Q: What does DFT (LDA) give for CrO2 (Fm-3m) (on the lattice of WO2)?
A: The lowest zone-centre optic mode frequency (negative when imaginary) is 233.2 1/cm.

Task: estimate the PET-OMat-S (machine-learned potential) result for Ta3Co (P4/mmm).
Answer: lowest zone-centre optic mode frequency (negative when imaginary) 94.06 1/cm

Q: What does hybrid DFT (HSE06) give for LaAg2Al2 (I4/mmm)?
A: The lowest zone-centre optic mode frequency (negative when imaginary) is 60.04 1/cm.

Task: estimate the DFT-PBEsol result for Ti4Cr (I4/m) ((001)-plane biaxial strain: +1.5%).
Answer: lowest zone-centre optic mode frequency (negative when imaginary) 66.49 1/cm

Task: estimate the PET-OMat-S (machine-learned potential) result for Mo2Ru3Ag2Rh (Amm2).
Answer: lowest zone-centre optic mode frequency (negative when imaginary) 53.28 1/cm

Q: What does hybrid DFT (HSE06) give for OsPdBi (F-43m)?
A: The lowest zone-centre optic mode frequency (negative when imaginary) is 152.8 1/cm.

Task: estimate the DFT (r2SCAN) result for Be3Zn2Se5 (R3m) (constrained to the Be3Zn2S5 lattice).
Answer: lowest zone-centre optic mode frequency (negative when imaginary) 26.83 1/cm, mean high-frequency relative permittivity 6.067, n∞ (orientational average) 2.463 and double refraction (ne − no) 0.033

Q: What does DFT-PBEsol give for Ca3NbSn2O9 (P-3m1)?
A: The lowest zone-centre optic mode frequency (negative when imaginary) is -211.9 1/cm.

Task: estimate the MACE-MPA-0 (machine-learned potential) result for BaH4O2BrCl (Cm).
Answer: lowest zone-centre optic mode frequency (negative when imaginary) 44.33 1/cm

Task: estimate the DFT-PBEsol result for CdO (Fm-3m) (+1.2% biaxial strain in the (001) plane).
Answer: lowest zone-centre optic mode frequency (negative when imaginary) 225.2 1/cm

Q: What does SevenNet-0 (machine-learned potential) give for KSe8 (I-4m2)?
A: The lowest zone-centre optic mode frequency (negative when imaginary) is -28.20 1/cm.

Q: What does rVV10 give for γ-H4NBr (P4/nmm)?
A: The lowest zone-centre optic mode frequency (negative when imaginary) is 74.26 1/cm.

Q: What does DFT (r2SCAN) give for MgSc2Se2Te2 (P1)?
A: The lowest zone-centre optic mode frequency (negative when imaginary) is 53.20 1/cm, the mean high-frequency relative permittivity is 5.479 and the n∞ (orientational average) is 2.341.

Q: What does DFT (LDA) give for Cu5Ge (R32)?
A: The lowest zone-centre optic mode frequency (negative when imaginary) is 117.9 1/cm.

Q: What does PET-OMat-S+D3(BJ) (machine-learned potential) give for K2TlVSe4 (I-42m)?
A: The lowest zone-centre optic mode frequency (negative when imaginary) is 40.13 1/cm.

Q: What does GFN1-xTB (tight binding) give for WIr7 (Fm-3m)?
A: The lowest zone-centre optic mode frequency (negative when imaginary) is 61.05 1/cm.